{"formula": "cubic CsSnCl3", "sg": "Pm-3m", "xc": "G0W0 with the Wannier-Mott model (from r2SCAN)", "lowest direct excitonic transition energy from G₀W₀ and the Bethe–Salpeter equation [eV]": 1.84}